First-principles data

Al7PSb6 [#119] by hybrid DFT (HSE06) → single-crystal elastic constant C33 91.17 GPa, single-crystal elastic constant C44 43.23 GPa, ν (Hill average) 0.258, Vickers hardness (empirical model) 5.212 GPa, aggregate compressional wave velocity V_P 5.120 km/s, aggregate shear-wave velocity V_S 2.924 km/s
Pd7Cu4In [#2] by DFT (r2SCAN) → In 5p PDOS per atom integrated over occupied states 2.1, occupied In 5p band center relative to the Fermi level -3.84 eV
La3Al [Pm-3m] by DFT (r2SCAN) → energy below which phonons contribute half of the electrical resistivity at 77 K 6.0 meV
Ba4TeSe3 [#47] by r2SCAN with spin–orbit coupling → S_undoped(900 K) with DOS scattering -733 μV K⁻¹
NaMg2TiF8 [#65] by hybrid DFT (HSE06) → calculated lowest direct bandgap 3.35 eV
BaSi2-type SrGe2(100) surface, top layer Sr, then Ge, from the bulk band edges by hybrid DFT (HSE06) → conduction band minimum below the vacuum level 2.74 eV
Hg9Sc2Ge4F24 [#147] by r2SCAN+D4 → ΔR between polarizations at 633 nm 83 points
HfZrO4 [Pc], Al on Hf's site next to Al on Hf's site, an ordered alloy by DFT (r2SCAN) (remark: the host may rearrange around Al_Hf–Al_Hf(0)) → metastable (0/-1) defect level above the top of the valence band 1.02 eV
Mg5Bi [#59] by DFT (r2SCAN) → zz component of the Bi electric-field-gradient tensor in its principal axis system 15.8 ×10²¹ V/m², bismuth electric field gradient (EFG) asymmetry parameter 0.44, Bi NQCC (absolute value) 161 MHz, maximum bismuth nuclear quadrupole resonance (NQR) frequency 26.5 MHz
FeSbO2Cl [#1] by r2SCAN+U+rVV10 → hull distance 28 meV atom⁻¹, density 5.08 g cm⁻³, ΔE_f with SOC -1.405 eV atom⁻¹
LaHfO2(AsO4) [#14] by r2SCAN+rVV10 → calculated band gap 4.61 eV
CsAgInF6 [#74] by DFT (r2SCAN) → calculated lowest direct bandgap 0.83 eV
Re2SeS3 [#2] by r2SCAN with spin–orbit coupling → band gap E_g including spin-orbit coupling (r2SCAN) 1.05 eV
Y2In3Sn [Pmm2] by DFT (r2SCAN) → unscreened Drude plasma energy 3.99 eV, unscreened plasma energy (minimum over polarisation directions) 3.24 eV, lowest plasmon frequency 13.05 eV, localized surface plasmon resonance quality factor −ε_1/ε_2 at 633 nm 0.36, solar energy absorption of an opaque layer 35 %, visible light transmission (VLT) through a 10 nm film 19 %
ZrRhCu2 [I4/mmm] by DFT (r2SCAN) → electrical resistivity along the a axis at room temperature 11 μΩ·cm, ρ_c(300 K) 19 μΩ·cm
C8H6S2 [#14], -0.75% uniaxial strain along [001] by HSE06+D3 → distance from hydrogen to the furthest atom in its first coordination sphere 1.082 Å, average lateral strain 0.323 %